{"formula": "PtAgIO6", "sg": "P-31c", "xc": "r²SCAN", "hole eff. mass (ab plane) [m_e]": 3.1, "hole effective mass along the c axis [m_e]": 1.2}